DFT-r2SCAN predicts that potassium lanthanum niobium oxide (KLa₂NbO₆) in C2/m, monoclinic has a unit cell volume of 631.6 Å³, a number of atoms in the cell of 40 and a volume per atom of 15.79 Å³.
MACE-MPA-0+D3(BJ) (machine-learned potential) gives In3GaAlAs3Sb2 in Cm a cell volume V of 1137 Å³ and a number of formula units Z of 4.
DFT-r2SCAN predicts that LaFeAsO in P4/nmm has a volume of the unit cell (Z = 2) of 146.4 Å³.
PET-OMAD-S (machine-learned potential) gives B2 Ba2 Ca1 S4 Se2 in P1̄, triclinic a unit cell volume of 268.2 Å³ and a number of formula units Z of 1.
DFT-PBEsol predicts that intermetallic Pt₃Co₂Ni in Cmmm, orthorhombic has a cell volume V (12 atoms) of 154.8 Å³.
DFT-r2SCAN gives intermetallic MgTiPd₂ in P4/mmm, tetragonal a conventional cell volume (4 atoms) of 64.04 Å³.
DFT-PBEsol gives Al1 Cu1 O1 S1 in P2/m, monoclinic a cell volume of 103.6 Å³ and a number of atoms in the cell of 8.
r²SCAN+rVV10 predicts that Ba1 Bi1 I1 O2 in Cmcm, orthorhombic has a unit cell volume (20 atoms) of 496.4 Å³.
SevenNet-l3i5 (machine-learned potential) predicts that barium gallium oxide (BaGa₂O₄) in I4₁/a, tetragonal has a volume of the unit cell (28 atoms) of 409.5 Å³.
rVV10 predicts that Bi1 F2 S2 Sb1 in Pmn2₁, orthorhombic has a cell volume of 233.0 Å³, a number of formula units Z of 2 and a volume per atom of 19.42 Å³.
DFT-r2SCAN gives silver aluminum titanium sulfide (Ag₂AlTi₂S₆) in C2/m, monoclinic a volume of the unit cell of 431.9 Å³, a number of atoms in the cell of 22 and a volume per atom of 19.63 Å³.
r²SCAN+rVV10 predicts that palladium telluride (PdTe₂) in P3̄m1, trigonal has a volume of the conventional unit cell (Z = 1) of 73.73 Å³.
DFT-PBEsol predicts that intermetallic Ni₂AuAg in Pmm2, orthorhombic has a volume of the unit cell (4 atoms) of 55.23 Å³ and a volume per atom of 13.81 Å³.
DFT-r2SCAN gives TaNi2 in I4/mmm a unit cell volume of 77.40 Å³, a number of atoms in the cell of 6 and a volume per atom of 12.90 Å³.
DFT-r2SCAN predicts that francium rubidium manganese fluoride (FrRbMnF₅) in Pmmm, orthorhombic has a volume of the conventional unit cell of 166.2 Å³ and a number of formula units Z of 1.
DFT-r2SCAN predicts that Na2 S4 Se1 in Pnma, orthorhombic has a volume of the unit cell of 683.8 Å³, a number of formula units Z of 4 and a volume per atom of 24.42 Å³.
DFT-PBEsol gives Cd1 S1 Se4 Zn4 in I4̄m2, tetragonal a conventional cell volume of 456.0 Å³ and a number of formula units Z of 2.
DFT-r2SCAN gives Ca1 Ge1 O3 in R3̄, rhombohedral a unit cell volume (hexagonal axes) of 348.0 Å³ and a number of formula units Z of 6.
r²SCAN+rVV10 gives CdBeO2 in I-42d a cell volume V of 164.0 Å³ and a number of formula units Z of 4.
r²SCAN+rVV10 gives tin fluoride (SnF₂) in Pbcn, orthorhombic a volume of the conventional unit cell (12 atoms) of 197.2 Å³.
PET-OMat-S (machine-learned potential) gives cadmium nickel silicide (Cd₂Ni₃Si) in R3̄m, rhombohedral a volume of the conventional unit cell (hexagonal axes, 18 atoms) of 251.1 Å³.
DFT-r2SCAN predicts that lanthanum gold oxide (LaAuO₂) in P6₃/mmc, hexagonal has a unit cell volume of 155.0 Å³ and a number of formula units Z of 2.
DFT-r2SCAN predicts that cesium silver gold oxide (Cs₄AgAuO) in P2₁/m, monoclinic has a cell volume (14 atoms) of 633.9 Å³ and a volume per atom of 45.28 Å³.
vdW-DF3-opt1 gives V5Au in Cmmm a conventional cell volume of 163.3 Å³ and a number of formula units Z of 2.